Simulation summary

r2SCAN meta-GGA gives NiH [Fm-3m] a DOS within ~0.4 eV of EF of 0.454 states/eV per atom.
AM05 gives HfMoC2 [P-4m2] a DOS within ~0.2 eV of EF of 0.491 states/eV per atom and a mean magnitude of the group velocity on the Fermi surface of 3.991 10⁵ m/s.